Task: estimate the DFT-r2SCAN result for Sc$_{4}$Mg$_{3}$In (space group #166).
Answer: ρλ figure of merit along the worst transport axis 18.1 ×10⁻¹⁶ Ω m²